Compound & Symmetry & Theory & Remark & Total magnetic moment per atom [μ_B/atom] \\
\hline
CrRb3Sc3Se8 & R-3m & r2SCAN+rVV10 & - & 0.18 \\
Co3Pt & I4/mmm & r2SCAN meta-GGA & - & 1.56 \\
cubic nickel diselenide & - & revPBE+D3 & D3 may have made this false & 0.00 \\
BaSrCu3AmO7 & Pmm2 & r2SCAN meta-GGA & - & 0.00 \\